Task: estimate the HSE06+SOC result for electrons in AgHg2InSe4 [Cm].
Answer: maximum S²σ/τ at 300 K 0.91 ×10¹⁰ W/(m K² s), maximum S²σ/τ at 600 K 2.4 ×10¹⁰ W/(m K² s) and maximum S²σ/τ at 900 K 4.6 ×10¹⁰ W/(m K² s)

Task: estimate the r2SCAN+U result for Os2MnO6 [No. 60].
Answer: density 9.03 g/cc and formation energy with respect to competing phases 34 meV per atom